Ca2LiNSe [P4/mmm] by r2SCAN shifted to the HSE06 gap → refractive index at 589 nm (across c) 2.57, refractive index at 589 nm (along c) 2.33